## TiW2 (No. 227)
PBEsol+DMFT results
electronic heat capacity coefficient γ: 3.240 mJ/(mol K²)

## HfIrRhSn (No. 216)
PBEsol+DMFT results
electronic heat capacity coefficient γ: 7.540 mJ/(mol K²)

## CuMgO12P4 (No. 15)
DFT (r2SCAN) results
vibrational entropy (50 K): 16 J/(mol K)
vibrational entropy (100 K): 65 J/(mol K)
vibrational entropy (200 K): 175 J/(mol K)
vibrational entropy (298 K): 275 J/(mol K)
vibrational entropy (600 K): 509 J/(mol K)
vibrational entropy (1000 K): 715 J/(mol K)

## AlHSiSr (No. 156)
DFT (r2SCAN) results
isochoric heat capacity (50 K): 17.6 J/(mol K)
isochoric heat capacity (100 K): 39.6 J/(mol K)
isochoric heat capacity (200 K): 61.2 J/(mol K)
isochoric heat capacity (298 K): 72.4 J/(mol K)
isochoric heat capacity (600 K): 88.4 J/(mol K)
isochoric heat capacity (1000 K): 94.8 J/(mol K)

## BiMnPt5 (No. 123)
DFT (r2SCAN) results
energy above hull: 53 meV/atom
cohesive energy: 5.17 eV/atom
states at Fermi level: 0.45 per eV per atom
unenhanced Sommerfeld coefficient: 7.42 mJ/(mol K²)
density: 16.76 g/cm³
formation energy with spin-orbit coupling: -0.266 eV/atom

## CdBiSb (P1)
r2SCAN+rVV10 results
energy above hull: 110 meV/atom
cohesive energy: 2.17 eV/atom
states at Fermi level: 0.41 per eV per atom
unenhanced Sommerfeld coefficient: 2.94 mJ/(mol K²)
density: 8.82 g/cm³
formation energy with spin-orbit coupling: 0.059 eV/atom

## MgHg2CdSe4 (I-42m)
r2SCAN+rVV10 results
vibrational entropy (50 K): 84.0 J/(mol K)
vibrational entropy (100 K): 165.6 J/(mol K)
vibrational entropy (200 K): 280.8 J/(mol K)
vibrational entropy (298 K): 355.2 J/(mol K)
vibrational entropy (600 K): 491.2 J/(mol K)
vibrational entropy (1000 K): 592.8 J/(mol K)

## GaPd2Sc2 (No. 71)
DFT (r2SCAN) results
energy above hull: 55 meV/atom
cohesive energy: 4.66 eV/atom
states at Fermi level: 0.58 per eV per atom
unenhanced Sommerfeld coefficient: 6.85 mJ/(mol K²)
density: 6.84 g/cm³

## Zr10CrSb5 (I422)
DFT (r2SCAN) results
energy above hull: 17 meV/atom
cohesive energy: 5.25 eV/atom
states at Fermi level: 0.68 per eV per atom
unenhanced Sommerfeld coefficient: 25.6 mJ/(mol K²)
density: 7.46 g/cm³
formation energy with spin-orbit coupling: -0.681 eV/atom

## AuIn4Pd (No. 123)
DFT (r2SCAN) results
energy above hull: 3 meV/atom
cohesive energy: 3.26 eV/atom
states at Fermi level: 0.30 per eV per atom
unenhanced Sommerfeld coefficient: 4.32 mJ/(mol K²)
density: 9.32 g/cm³
formation energy with spin-orbit coupling: -0.411 eV/atom

## sulvanite Cu3NbTe4 (No. 215)
r2SCAN+rVV10, harmonic results
top of the phonon spectrum by r2SCAN: 269 cm⁻¹
vibrational entropy at 298 K by r2SCAN: 311.2 J/(mol K)
most imaginary phonon (negative, or 0 if there is none) by r2SCAN: 0 cm⁻¹
root-mean-square displacement of Te along one axis at 0 K by r2SCAN: 0.0385 Å
mean frequency of Te's vibrations by r2SCAN: 121 cm⁻¹
mean force constant of Te by r2SCAN: 138 N/m

## amorphous 56.8SnO2–16.7In2O3–19.8HfO2–6.8Ga2O3 (mol%)
r2SCAN+rVV10 results
remark: a learned potential made the glass
vibrational entropy at 300 K: 2.45 k_B per atom
zero-point energy: 66.6 meV/atom